DFT results

Q: What does HSE06+D3 give for KLiTe (P4/nmm)?
A: The volume of the conventional unit cell (6 atoms) is 163.6 Å³ and the volume per atom is 27.26 Å³.